Sn4TeSeS6 (R3m); HSE06 hybrid DFT; theoretical band-gap energy 1.06 eV
Ga3Mg2Pt (No. 194); r2SCAN meta-GGA; shear modulus 43.6 GPa; tensile modulus 114 GPa; ν 0.31; mass per unit volume 7.53 g/cm³; K 100 GPa; universal anisotropic index 0.24
LaYCu2O2S2 (P4mm); r2SCAN meta-GGA; elastic tensor component C11 192 GPa; elastic tensor component C12 50.5 GPa; elastic tensor component C13 63.4 GPa; elastic tensor component C33 122 GPa; elastic tensor component C44 21.6 GPa; elastic tensor component C66 48.5 GPa
Ba16Cu31O32Tl (No. 12); HSE06 hybrid DFT; net spin moment 0.00 μB/atom
Al2CrLi2O8Sb (No. 8); r²SCAN+U; bulk modulus B_0 172 GPa
CsKS2SeSi (No. 12); r2SCAN meta-GGA; E_g (r2SCAN, no SOC) 2.92 eV
monoclinic copper oxyselenite; r2SCAN meta-GGA; principal component of the electric field gradient at the selenium site -37.1 ×10²¹ V/m²; η_Q(Se) 0.10
Mg2Si5N8 (Cc), (10-1) surface; r2SCAN meta-GGA (remark: may be polar); E_surf 2.36 J m⁻²